DFT results

r2SCAN+rVV10 gives Cmcm Fe₃Al₂Si₄(010) on a Fm3̄m Cu(110) substrate a work of separation of 3.83 J m⁻², a shortest distance across the interface of 2.44 Å and a Φ(Fe₃Al₂Si₄) − Φ(Cu) of -0.380 eV. r2SCAN+rVV10 gives F4̄3m AlAs(110) on a Fm3̄m Rb₂SnCl₆(110) substrate a work of separation of 0.55 J m⁻², a shortest distance across the interface of 2.18 Å and an interface dipole of 0.27 eV. r2SCAN+rVV10 predicts that P-6m2 WN(0001) on P2/c Lu2WO6(001) (remark: this method failed a lab check: work of separation) has a work of separation of 3.18 J m⁻². r2SCAN+rVV10 predicts that Fm3̄m Rh(110) on a R3̄ ZnSnF₆(011̄2) substrate (remark: this method failed a lab check: work of separation) has a work of separation of 0.531 J m⁻². r2SCAN+rVV10 gives Pm-3m SrTl(111) on Pm-3m NbIr3(111) a work of separation of 2.93 J m⁻², a shortest distance across the interface of 2.80 Å and a Φ(SrTl) − Φ(NbIr₃) of -1.68 eV. r2SCAN+rVV10 predicts that P3̄m1 Nd₂O₂Se(011̄1) on an I4̄2d CdSiAs₂(110) substrate has a work of separation of 0.66 J m⁻², a shortest distance across the interface of 1.67 Å and an interface dipole of -1.08 eV. r2SCAN+rVV10 gives Pm3̄m ErMg(100) on an I4mm BaSrTi₂O₆(110) [perovskite (100)] substrate (remark: this method failed a lab check: work of separation) a work of separation of 2.86 J m⁻². r2SCAN+rVV10 predicts that the Ir(001)/AlN(112̄0) interface (remark: this method failed its lab check) has a work of separation of 3.09 J m⁻², an effective work of adhesion min(W_sep, 2γ_metal) of 3.09 J m⁻² and a contact angle θ of 97 degrees. r2SCAN+rVV10 predicts that I4/mmm WSi₂(001) on a Cccm SrGa₂Te₄(010) substrate (remark: this method failed a lab check: work of separation) has a work of separation of 0.58 J m⁻². r2SCAN+rVV10 gives C2/c Cu6Sn5(100) on Pm-3m ScF3(110) (remark: this method failed a lab check: work of separation) a work of separation of 0.36 J m⁻². r2SCAN+rVV10 gives Fm3̄m NbC(100) on a F4̄3m AlSb(100) substrate (remark: this method failed a lab check: work of separation) a work of separation of 1.33 J m⁻². r2SCAN+rVV10 predicts that P3̄m1 NiTe₂(0001) on a R3̄m KNdTe₂(0001) substrate (remark: this method failed a lab check: work of separation) has a work of separation of 0.29 J m⁻². r2SCAN+rVV10 gives P-6m2 NbN(10-10) on Pm-3m NdB6(111), fit 2 a work of separation of 1.93 J m⁻², a shortest distance across the interface of 1.48 Å and a Φ(NbN) − Φ(NdB₆) of 1.30 eV. r2SCAN+rVV10 gives I-42d AgInTe2(001) on F-43m CdTe(100), fit 2 a work of separation of 1.37 J m⁻², a shortest distance across the interface of 2.79 Å and an interface dipole of -0.134 eV. r2SCAN+rVV10 gives R3̄m Bi(011̄2) on a F4̄3m BAs(110) substrate (remark: this method failed a lab check: work of separation) a work of separation of 0.86 J m⁻². r2SCAN+rVV10 predicts that C2/m As₂Te₃(001) on an I4̄2m Zr₃GeO₈(101) substrate has a work of separation of 0.51 J m⁻², a shortest distance across the interface of 1.96 Å and an interface dipole of 0.59 eV.